Calculated properties

With r2SCAN+rVV10, we obtain for the SrO(100)/Bi₂Te₂Se(0001) interface an ideal work of separation (W_sep) of 0.331 J/m2, a shortest interatomic distance across the interface of 3.49 Å and an interface dipole potential step ΔV of -0.532 eV.

Calculations on the Bi₁₂SiO₂₀(100)/monoclinic HfZrO₄(001) [ferroelectric hafnia (100)] interface with r2SCAN+rVV10 yield an ideal work of separation (W_sep) of 1.43 J/m2, a shortest interatomic distance across the interface of 2.04 Å and an interface dipole potential step ΔV of -1.51 eV.

With r2SCAN+rVV10, we obtain for R-3m Bi2GeTe4(0001) on R-3m GeSb2Te4(0001) an ideal work of separation (W_sep) of 0.330 J/m2, a shortest interatomic distance across the interface of 3.90 Å and an interface dipole potential step ΔV of 0.0149 eV.

With r2SCAN+rVV10, we obtain for the Hf₃Si₂(111)/cubic La₂O₃(110) interface (remark: this method failed a lab check: work of separation) an ideal work of separation (W_sep) of 1.59 J/m2.

Calculations on R-3m Bi2Se3(0001) on Fm-3m PbSe(111) with r2SCAN+rVV10 yield an ideal work of separation (W_sep) of 0.38 J/m2 and a shortest interatomic distance across the interface of 3.34 Å.

Calculations on the W₂C(101)/MoP(10-11) interface with r2SCAN+rVV10 yield an ideal work of separation (W_sep) of 4.16 J/m2, a shortest interatomic distance across the interface of 2.18 Å and a contact potential difference of 0.12 eV.

Calculations on the Ni₃N(10-11)/cubic GeTe(110) interface with r2SCAN+rVV10 (remark: this method failed a lab check: work of separation) yield an ideal work of separation (W_sep) of 2.67 J/m2.

Calculations on the Sr(0001)/Cu₂SnTe₃(101) interface with r2SCAN+rVV10 yield an ideal work of separation (W_sep) of 1.38 J/m2, a shortest interatomic distance across the interface of 3.08 Å and a contact potential difference of -1.64 eV.

Calculations on the CoPt(100)/ScS(100) interface, coincidence cell 2 with r2SCAN+rVV10 yield an ideal work of separation (W_sep) of 2.86 J/m2, a shortest interatomic distance across the interface of 2.42 Å and a contact potential difference of 1.88 eV.

Calculations on the Ti₅Al₂C₃(0001)/Cu₂GeSe₃(010) interface with r2SCAN+rVV10 (remark: this method failed a lab check: work of separation) yield an ideal work of separation (W_sep) of 3.40 J/m2.

Calculations on 4H SiC(10-10) on Pnma Ca2Sn(100) with r2SCAN+rVV10 yield an ideal work of separation (W_sep) of 1.89 J/m2, a shortest interatomic distance across the interface of 2.39 Å and an interface dipole potential step ΔV of 2.25 eV.

Calculations on the hexagonal MoTe₂(0001)/CuGaS₂(101) interface with r2SCAN+rVV10 yield an ideal work of separation (W_sep) of 0.30 J/m2, a shortest interatomic distance across the interface of 2.62 Å and an interface dipole potential step ΔV of -0.56 eV.

With r2SCAN+rVV10, we obtain for the Na(110)/Li₂CN₂(101) interface (remark: this method failed a lab check: work of separation) an ideal work of separation (W_sep) of 0.215 J/m2.

With r2SCAN+rVV10, we obtain for the NiGe(001)/hexagonal GaN(11-20) interface (remark: this method failed a lab check: work of separation) an ideal work of separation (W_sep) of 2.00 J/m2.

With r2SCAN+rVV10, we obtain for the Ti₃AlN(111)/YAlO₃(110) interface, coincidence cell 2 (remark: this method failed a lab check: work of separation) an ideal work of separation (W_sep) of 2.06 J/m2.

Calculations on the BAs(111)B/Ge(111) interface with r2SCAN+rVV10 yield an ideal work of separation (W_sep) of 1.84 J/m2, a shortest interatomic distance across the interface of 2.02 Å and an interface dipole potential step ΔV of -0.12 eV.